Simulation summary

formula & space group & case & method & result \\
\hline
O$_{6}$Sc$_{3}$Y & P2$_{1}$/m & - & r²SCAN & stiffness coefficient c$_{44}$ 91.5 GPa; stiffness coefficient c$_{55}$ 96.7 GPa; stiffness coefficient c$_{66}$ 57.9 GPa; stiffness coefficient c$_{15}$ 14.5 GPa; stiffness coefficient c$_{25}$ -9.0 GPa; stiffness coefficient c$_{35}$ -16.4 GPa \\
La3Ag4Si4 & Immm & (114) surface, ending in Si over Si and LaAg & r²SCAN & displacement of surface silicon atoms away from the middle of the slab -0.11 Å \\